Simulation summary

Within HSE06 hybrid DFT, MoBe4C3 (P63/mmc) is found to have a calculated band gap of 0.86 eV.
Within r2SCAN+rVV10, Cs3KTh2Se6 (C2/m) is found to have a mean Bader charge (Cs) of 0.78 e, a mean Bader charge (K) of 0.79 e, a mean Bader charge (Th) of 2.24 e and a mean Bader charge (Se) of -1.27 e.
Within TM, substitutional magnesium on the zinc site (MgZn) in ZrAgZn2 (Fm-3m) (1 out of 16) is found to have a density of states within about 0.4 eV of the Fermi level of 0.421 states/eV per atom.
Within r2SCAN+rVV10, BiMnSe2I (C2/m) (300 K) is found to have a frequency below which heat is carried (50%) of 31 cm-1 and a frequency below which heat is carried (90%) of 106 cm-1.